Calculated properties

Formula & Space group & Method & Result \\
\hline
MnWB2 & Amm2 & PBEsol & cell volume (Z = 2) 74.50 Å³ \\
chalcopyrite MgSiAs2 & I-42d & HSE06+D3 & conventional cell volume (16 atoms) 359.0 Å³; volume per atom 22.44 Å³ \\
strontium magnesium zinc sulfide SrMg8Zn15S24 & P1, triclinic & r2SCANh & unit cell volume 1014 Å³; number of formula units Z 1; volume per atom 21.13 Å³ \\
Ni5Pt6Al & C2/m & r²SCAN & conventional cell volume 318.7 Å³; number of atoms in the cell 24 \\
MoF3 & R-3c & r2SCAN+U & unit cell volume (hexagonal axes) 340.3 Å³; number of formula units Z 6 \\
Hf3Zr3PtNi & R3 & PBEsol & cell volume (hexagonal axes, Z = 3) 454.6 Å³; volume per atom 18.94 Å³ \\
bismuth scandium aluminum oxide Bi2ScAlO6 & P4/mmm, tetragonal & PBEsol & unit cell volume 118.0 Å³; number of formula units Z 1; volume per atom 11.80 Å³ \\
marcasite-type ruthenium diarsenide & - & PBE & unit cell volume (6 atoms) 103.1 Å³ \\
Cs2AuSbCl6 & P4/mmm & PBEsol & cell volume V 302.3 Å³; number of atoms in the cell 10 \\
cobalt copper antimonide CoCuSb3 & P63mc, hexagonal & r²SCAN & volume of the unit cell 201.9 Å³; number of formula units Z 2 \\
MgGd2Ge2 & P4/mbm & PBE & volume of the unit cell 231.5 Å³; number of atoms in the cell 10 \\
portlandite slaked lime & - & SCAN & unit cell volume (5 atoms) 53.00 Å³ \\
CBrN & Pmmn & r2SCAN+D3(BJ) & unit cell volume (6 atoms) 131.0 Å³; volume per atom 21.83 Å³ \\
FrMn2As2 & I4/mmm & r²SCAN & conventional cell volume 275.0 Å³; number of formula units Z 2 \\
ordered CsBr2.25Cl0.75 & R3m, rhombohedral & r2SCAN+rVV10 & volume of the unit cell (hexagonal axes, 48 atoms) 1656 Å³ \\
scheelite-type PWO & I41/a, tetragonal & PET-OMat-S (machine-learned potential) & unit-cell volume 378.2 Å³; number of formula units Z 4; volume per atom 15.76 Å³ \\